DFT results

Q: What does r²SCAN+rVV10 give for C9H8N2 in Pc, No. 7?
A: The E_above_hull is 171 meV atom⁻¹, the cohesive energy of the solid is 5.16 eV atom⁻¹ and the mass density is 1.26 g/cm³.

Task: estimate the r²SCAN+U+rVV10 result for CoSnWO6 in P-421m, No. 113.
Answer: computed bandgap 2.67 eV

Task: estimate the r2SCAN meta-GGA result for Ca3Al3N5 in P-1, No. 2.
Answer: ΔHf -1.40 eV atom⁻¹

Q: What does r2SCAN meta-GGA give for CaFe2Si2B in P4/mmm, No. 123?
A: The lightness (L*) is 70, the CIELAB a* is 1, the b* (CIELAB color) is -1 and the chroma in the CIE L*a*b* colour space is 1.

Q: What does PET-OMAD-S+D3(BJ) (machine-learned potential) give for CClN in I4mm (at 4 GPa)?
A: The frequency of the lowest Γ-point optical mode (negative values denote imaginary frequencies) is 196.9 cm-1.

Q: What does r²SCAN+rVV10 give for Fm-3m Ag(100) on Fm-3m BaSe(100) (remark: this method failed a lab check: work of separation)?
A: The work of separation (WoS) is 0.74 J/m^2.

Task: estimate the r²SCAN+rVV10 result for a-Si0.61Al0.15Mg0.13Zr0.11O0.806N0.659 (remark: a learned potential made the glass).
Answer: site-averaged Al Born charge 2.80 e, site-averaged Mg Born charge 2.17 e, site-averaged N Born charge -2.33 e, site-averaged O Born charge -1.98 e, site-averaged Si Born charge 3.20 e and site-averaged Zr Born charge 4.42 e

Task: estimate the r²SCAN + SOC result for p-type conduction in BaCdAsF in P4/nmm, No. 129.
Answer: highest power factor normalised by the relaxation time at 300 K 8.8 ×10¹⁰ W/(m K² s), highest power factor normalised by the relaxation time at 600 K 26 ×10¹⁰ W/(m K² s) and highest power factor normalised by the relaxation time at 900 K 42 ×10¹⁰ W/(m K² s)

Q: What does r²SCAN+rVV10 and r²SCAN give for BaSrMgSbAs in Cmc21?
A: The hole Fröhlich parameter αh is 1.04, the hole polaron binding energy is 23 meV, the hole polaron effective mass is 0.60 m0 and the mean LO phonon frequency ωLO is 22 meV.

Q: What does r2SCAN meta-GGA give for Zr3Ni8Au in P3m1, No. 156?
A: The ⟨V_Bader⟩(Zr) is 13.2 Å^3, the ⟨V_Bader⟩(Ni) is 12.8 Å^3 and the ⟨V_Bader⟩(Au) is 19.3 Å^3.

Task: estimate the r2SCAN meta-GGA result for LaAg3Ga2 in Cmmm, No. 65.
Answer: Im ε_inter at ħω = 0.5 eV 45, Im ε_inter at ħω = 0.75 eV 35, Im ε_inter at ħω = 1 eV 24, Im ε_inter at ħω = 1.25 eV 23, Im ε_inter at ħω = 1.5 eV 24 and Im ε_inter at ħω = 2 eV 17

Q: What does r²SCAN + SOC give for electron carriers in Li8N2Te in I41md, No. 109?
A: The highest power factor normalised by the relaxation time at 300 K is 24 ×10¹⁰ W/(m K² s), the highest power factor normalised by the relaxation time at 600 K is 51 ×10¹⁰ W/(m K² s) and the highest power factor normalised by the relaxation time at 900 K is 66 ×10¹⁰ W/(m K² s).

Q: What does r2SCAN meta-GGA give for Y4Ga2N in I4/mmm, No. 139?
A: The average Y Bader charge is 1.60 e, the average Ga Bader charge is -2.20 e and the average N Bader charge is -2.01 e.

Task: estimate the r²SCAN+U, scaled to measurement result for ordered Ba0.5Ca0.5Cl2 in P2/c, No. 13.
Answer: Eem(Mn²⁺) from r²SCAN+U 2.11 eV

Task: estimate the r²SCAN+U+rVV10 shifted to the HSE06 gap result for KCaNiCl6 in C2, No. 5.
Answer: computed absorption onset relative to the band gap 0.01 eV, photon energy at which the direct absorption coefficient reaches 10 μm⁻¹ 1.76 eV, direct optical absorption coefficient α at λ = 589 nm 6.9 per μm and ideal solar conversion efficiency of a 0.5 micron thick PV cell without phonon-assisted absorption 28.2 %

Q: What does r²SCAN+rVV10 give for C14H8S4 in Cc, No. 9?
A: The hole effective mass at 11° from [10−1] is 4.4 m0, the hole effective mass at 27° from [101] is 24 m0 and the b-axis hole mass mh,b is 46 m0.

Q: What does r2SCAN meta-GGA give for MgHfWO6 in P42nm?
A: The hole effective mass mh* in the (001) plane is 1.9 m0 and the effective mass of holes in the c direction is 2.5 m0.

Task: estimate the r2SCAN meta-GGA result for KZrS2F in P21/m, No. 11.
Answer: ΔHf -2.39 eV atom⁻¹

Task: estimate the r²SCAN0 result for skutterudite IrAs3.
Answer: computed minimum direct band gap 1.63 eV

Q: What does r2SCAN meta-GGA give for Th4N2Bi2SO in C222, No. 21?
A: The average distance between S and its 4 nearest neighbours is 2.595 Å.

Task: estimate the r²SCAN+rVV10 result for Al7Te10 in R32, No. 155.
Answer: valence-band separation Ev1 − Ev2 0.02 eV

Task: estimate the r²SCAN+rVV10 result for ZrHfGeS6 in P3m1, No. 156 (lattice parameters set to ZrTiGeS6 values).
Answer: mean distance to the closest neighbouring atom 2.492 Å and ⟨d⟩ from the Hf site to its 6 NNs 2.513 Å

Task: estimate the the Bethe-Salpeter equation (on r²SCAN's bands, from G0W0's gap) result for (C2H6)(CH4)(HCl)2(PCl2F) in P1 (gap: G0W0).
Answer: computed first bright exciton energy (based on the G0W0 gap) 5.73 eV

Q: What does r²SCAN+rVV10 shifted to the HSE06 gap give for C16H18Cl2O2Sn in P-1?
A: The photon energy at which the direct absorption coefficient reaches 1 μm⁻¹ is 4.34 eV, the computed absorption onset relative to the band gap is 0.09 eV, the photon energy at which the direct absorption coefficient reaches 10 μm⁻¹ is 4.40 eV, the direct optical absorption coefficient α at λ = 589 nm is 0.00 per μm and the ideal solar conversion efficiency of a 0.5 micron thick PV cell without phonon-assisted absorption is 0.0 %.

Task: estimate the r²SCAN + SOC result for CoB in Pnma, No. 62 (remark: The undoped crystal's own electrons and holes change the coefficient by 10 μV/K or more up to 10²¹ per cm³ at 300 K, up to 10²¹ at 600 K and up to 10²¹ at 900 K, and the second set's often at heavier doping and lower temperature too. Those values, of which some even have their sign reversed, hang on the overlap, and on giving electrons and holes the same relaxation time. r2SCAN can close a real gap. HSE06 gives these bands a gap of 0.11 eV).
Answer: S (undoped, τ ∝ 1/DOS, 300 K) -10 μV K⁻¹, S (undoped, τ ∝ 1/DOS, 600 K) -42 μV K⁻¹ and S (undoped, τ ∝ 1/DOS, 900 K) -71 μV K⁻¹

Task: estimate the r²SCAN+rVV10 result for La2In3Bi3 in Pmmm, No. 47.
Answer: ⟨V_Bader⟩(La) 23.8 Å^3, ⟨V_Bader⟩(In) 27.7 Å^3 and ⟨V_Bader⟩(Bi) 33.5 Å^3

Task: estimate the HSE06 hybrid DFT result for p-type conduction in TbRhSi3 in I4mm, No. 107.
Answer: absolute Seebeck coefficient S(T = 600 K) at doping level N = 1e+18 cm⁻³ 3 μV K⁻¹, absolute Seebeck coefficient S(T = 600 K) at doping level N = 1e+19 cm⁻³ 3 μV K⁻¹, absolute Seebeck coefficient S(T = 600 K) at doping level N = 1e+20 cm⁻³ 3 μV K⁻¹ and absolute Seebeck coefficient S(T = 600 K) at doping level N = 1e+21 cm⁻³ 2 μV K⁻¹

Q: What does r2SCAN meta-GGA give for a (010)-oriented surface of Nb2VSe4 in C2/m, No. 12 (thickness t = 8.6 Å) (remark: not the ground state)?
A: The surface formation energy is 1.02 J/m^2.

Task: estimate the optB88-vdW result for a neutral Ga vacancy in Ga4As3Sb in I-42m (40-atom cell, from the pure elements) (remark: doubtful: it includes the strain energy of another functional's geometry).
Answer: E_form 2.19 eV

Q: What does r²SCAN+rVV10 give for Ce(111) on top of Ta2O5(100)?
A: The interface spacing is 1.59 Å.

Task: estimate the r2SCAN meta-GGA result for the 237Np nuclear gamma resonance (NGR) spectrum of MnNpO4(OH)2 in P-1, No. 2.
Answer: chemical isomer shift of neptunium with respect to NpAl2 -75 mm/s

Q: What does r²SCAN with HSE06 band edges give for Se on S's site in AgAlSeS in Cc (in the growth that favours it most)?
A: The formation energy with the Fermi level at midgap is 0.01 eV.